compound, symmetry, theory, V/N [Å^3/atom]
PON, I212121, optB86b-vdW, 12.3